Computed values

| crystal | symmetry | method | result | experiment |
|---|---|---|---|---|
| AgAlTe2 (silver aluminum telluride) | I-42d | B3LYP | calculated energy band gap 2.21 eV | band gap 2.2 eV (chalcopyrite) |
| Sm-type Y | - | DFT-r2SCAN | DOS at EF 0.78 per eV per atom | - |